Calculated properties

When Al1 Cu2 S3 Sc1 Se1 (space group #1) is calculated with PET-MAD-S 1.6 (machine-learned potential), the wavenumber of the lowest-lying optical phonon at the Brillouin zone centre (negative if imaginary) is 61.00 cm^-1.